{"compound": "intermetallic MnCo2Al4", "space_group": "No. 139", "method": "r2SCAN", "volume of the unit cell [Å³]": 176.8, "number of atoms in the cell": 14}
{"compound": "PtNi", "space_group": "R-3m", "method": "CHGNet 0.3.0 (machine-learned potential)", "conventional cell volume (hexagonal axes) [Å³]": 80.96, "number of formula units Z": 3}
{"compound": "intermetallic Ti3NiRu2", "space_group": "No. 123", "method": "r2SCAN", "unit cell volume [Å³]": 84.60, "number of formula units Z": 1}
{"compound": "intermetallic W4Mo3", "space_group": "No. 139", "method": "r2SCAN", "unit cell volume (Z = 2) [Å³]": 220.9, "volume per atom [Å³]": 15.78}